Computed values

hexagonal Sc-Cr-Mn compound Sc$_2$CrMn$_3$ (P6$_3$/mmc, #194)
functional: r²SCAN
nearest-neighbour Mn–Mn distance: 2.59 Å
NN Cr–Mn separation: 2.65 Å
NN Sc–Mn separation: 3.06 Å

cubic Ba$_2$LaO$_6$Sb (Fm$\bar{3}$m, #225)
functional: HSE
remark: doubtful: it includes the strain energy of another functional's geometry
formation energy from the elements: -2.72 eV atom⁻¹

tetragonal vanadium telluride (V$_2$Te) (P4/nmm, #129)
functional: rVV10
mean atomic volume: 18.8 Å³ per atom

NaTl-type GaLi, conduction-band electrons
functional: r2SCAN + SOC
remark: The undoped crystal's own electrons and holes change the coefficient by 10 μV/K or more up to 10²¹ per cm³ at 300 K, up to 10²¹ at 600 K and up to 10²¹ at 900 K, and the second set's often at heavier doping and lower temperature too. Those values hang on the overlap, and on giving electrons and holes the same relaxation time. r2SCAN can close a real gap. HSE06 gives these bands no gap
thermoelectric power at 300 K and a carrier density of 1e+18 cm⁻³: -10 uV/K
thermoelectric power at 300 K and a carrier density of 1e+19 cm⁻³: -11 uV/K
thermoelectric power at 300 K and a carrier density of 1e+20 cm⁻³: -17 uV/K
thermoelectric power at 300 K and a carrier density of 1e+21 cm⁻³: -41 uV/K

monoclinic Ag$_2$GeHgS$_3$Se (Cm, #8)
functional: GGA-PBEsol
min. optical phonon freq. at Γ (imag. as negative): 21.39 cm⁻¹

film of rhombohedral MoS$_2$(0001) on tetragonal Cu$_2$ZnSiTe$_4$(110)
functional: r2SCAN+rVV10
work per unit area to separate the interface into two free surfaces: 0.27 J/m²
shortest distance across the interface: 2.25 Å
interface dipole: 0.01 eV

tetragonal Ti-Ag compound TiAg$_5$ (P4/mmm, #123)
functional: MACE-MPA-0 (machine-learned potential)
mean atomic volume: 17.8 Å³ per atom

trigonal AlGeTe$_3$ (P$\bar{3}$1m, #162)
functional: r2SCAN+rVV10
ratio of bulk to shear moduli (K/G): 1.74
speed of longitudinal sound waves: 3.08 km/s
speed of sound (transverse waves): 1.76 km/s
v$_m$: 1.95 km/s
T$_D$: 188 K
amorphous limit of the lattice thermal conductivity: 0.38 W m⁻¹ K⁻¹

Zn3Al2Cr12Se24 (I-4m2)
functional: r²SCAN
hull distance: 4 meV per atom
cohesive energy of the solid: 3.66 eV atom⁻¹
ρ: 5.26 g/cm3

tetragonal lanthanum thorium hydride (LaThH$_4$) (I4$_1$/amd, #141)
functional: derived from the RPA on the volume (on r2SCAN's orbitals)
theoretical density from the RPA equilibrium volume: 7.416 g/cm3

film of B1 KF(100) on hexagonal InN(11$\bar{2}$0)
functional: r2SCAN+rVV10
work per unit area to separate the interface into two free surfaces: 0.474 J/m²
shortest distance across the interface: 2.19 Å
interface dipole: -2.24 eV

Ba2Mn2O5 (C2)
functional: r²SCAN
theoretical E$_{gap}$: 1.52 eV

amorphous B2O3 on monolayer MoS2
functional: r²SCAN
remark: a learned potential made the glass; this method failed its lab check
density of the insulating layer: 1.553 g/cm3
high-frequency dielectric constant of the insulator: 1.930

monoclinic scandium plutonium sulfide (Sc$_3$PuS$_6$) (P2$_1$/m, #11)
functional: r²SCAN
3d-projected electron count per Sc site in the occupied bands: 1.6
6d-projected electron count per Pu site in the occupied bands: 2.1
5f-projected electron count per Pu site in the occupied bands: 5.3
normalized first moment of the occupied Pu 5f projected density of states about the VBM: -0.84 eV
3p-projected electron count per S site in the occupied bands: 4.7
normalized first moment of the occupied S 3p projected density of states about the VBM: -2.99 eV

tetragonal sodium zinc arsenide (NaZnAs) (P4/nmm, #129)
functional: r2SCAN + SOC
remark: The undoped crystal's own electrons and holes change the coefficient by 10 μV/K or more up to 10¹⁸ per cm³ at 900 K, and the second set's often at heavier doping and lower temperature too. Those values hang on the gap, and on giving electrons and holes the same relaxation time. r2SCAN usually makes a gap too narrow
S (undoped, 600 K): -224 uV/K
S (undoped, 900 K): -151 uV/K

an amorphous solid of 10.0% Ga, 25.0% Ge, 65.0% Se by atoms
functional: r2SCAN+rVV10
remark: a learned potential made the glass
harmonic lattice specific heat C$_V$ at 100 K: 0.218 kJ/(kg K)
harmonic lattice specific heat C$_V$ at 150 K: 0.264 kJ/(kg K)
harmonic lattice specific heat C$_V$ at 200 K: 0.287 kJ/(kg K)
harmonic lattice specific heat C$_V$ at 250 K: 0.300 kJ/(kg K)
harmonic lattice specific heat C$_V$ at 300 K: 0.308 kJ/(kg K)
harmonic lattice specific heat C$_V$ at 400 K: 0.315 kJ/(kg K)

monoclinic magnesium zinc vanadium oxide (MgZnV$_2$O$_6$) (Cm, #8)
functional: r2SCAN+U
NN V–O separation: 1.65 Å
NN Zn–O separation: 1.96 Å
NN Mg–O separation: 1.99 Å

orthorhombic Co-Pt-Ni compound CoPtNi (Imm2, #44)
functional: PBEsol+DMFT
maximum long-time d-shell magnetic moment in the paramagnetic phase: 1.270 Bohr magnetons
maximum instantaneous local moment of a d shell: 1.785 Bohr magnetons
quasiparticle mass enhancement: 2.589

tetragonal ordered Zr$_3$In$_{0.5}$Ga$_{0.5}$ (P4/mmm, #123)
functional: r²SCAN
bare Drude plasma energy: 3.48 eV
lowest principal unscreened plasma frequency: 3.37 eV
lowest plasmon energy: 16.04 eV
−ε′/ε″ (633 nm): 0.07
solar absorptance of an opaque sample: 38 %
fraction of daylight transmitted by a 10-nm-thick film: 21 %

amorphous Si26Ag16S58
functional: r2SCAN+rVV10
remark: a learned potential made the glass; its conductivities tend to be high
minimum thermal conductivity at 300 K (Cahill-Pohl model): 0.50 W m⁻¹ K⁻¹
glass-limit thermal conductivity from Cahill's formula for T ≫ Θ$_D$: 0.52 W m⁻¹ K⁻¹
longitudinal sound velocity: 3.66 km/s
transverse sound speed c$_T$: 1.91 km/s

orthorhombic BCuSSe (I2$_1$2$_1$2$_1$, #24), (1,1) superlattice
functional: GGA-PBEsol
formation energy from the elements: -0.27 eV atom⁻¹

stannite Cu2HgSiTe4 (I-42m)
functional: r2SCAN+rVV10 shifted to the HSE06 gap
theoretical optical absorption onset relative to E$_g$: 0.08 eV
direct optical absorption onset E$_{onset}$ at 10 μm⁻¹: 1.80 eV
direct optical absorption coefficient α at λ = 589 nm: 23 per μm
maximum theoretical PV efficiency for a 0.5-micrometer-thick absorber (direct absorption only): 26.1 %

trigonal AlO$_6$PSn (P312, #149)
functional: HSEsol
magnetic moment per atom: 0.00 μB/atom

trigonal tantalum cobalt arsenide (TaCo$_2$As$_2$) (P$\bar{3}$m1, #164), in the TaCo$_2$P$_2$ lattice
functional: r²SCAN
min. optical phonon freq. at Γ (imag. as negative): 165.7 cm⁻¹